DFT results

At the DFT (PBEsol) level, Ta12CrGa5C6 [P-62m] shows a calculated VBM–CBM gap of 0.00 eV.